Simulation summary

MgFeCoP2 in I-4m2, No. 119 by r²SCAN => bulk resistivity times mean free path along the axis where the product is largest 18.4 ×10⁻¹⁶ Ω m²
TiPd4Au in Cmme, No. 67 by r²SCAN => bulk resistivity times mean free path along the axis where the product is largest 26.1 ×10⁻¹⁶ Ω m²
Li4AmSb2 in R-3m, No. 166 by r²SCAN => bulk resistivity times mean free path along the axis where the product is largest 164 ×10⁻¹⁶ Ω m², transport spin polarisation 100 %
SrLa3Pt8 in R3m, No. 160 by r²SCAN => bulk resistivity times mean free path along the axis where the product is largest 18.5 ×10⁻¹⁶ Ω m²
BaSi in Cmcm by r²SCAN => bulk resistivity times mean free path along the axis where the product is largest 83.2 ×10⁻¹⁶ Ω m²
Y4Rh3 in R-3m by r²SCAN => bulk resistivity times mean free path along the axis where the product is largest 18.7 ×10⁻¹⁶ Ω m²
Ca2Zn2Sn3 in Cmcm, No. 63 by r²SCAN => bulk resistivity times mean free path along the axis where the product is largest 58.9 ×10⁻¹⁶ Ω m²
SrSc4Mg5 in P4/mmm, No. 123 by r²SCAN => bulk resistivity times mean free path along the axis where the product is largest 33.0 ×10⁻¹⁶ Ω m², transport spin polarisation 12 %
Tc3Pt in P63/mmc by r²SCAN => bulk resistivity times mean free path along the axis where the product is largest 14.8 ×10⁻¹⁶ Ω m²
Sc2IrPt in P4/mmm by r²SCAN => bulk resistivity times mean free path along the axis where the product is largest 14.3 ×10⁻¹⁶ Ω m²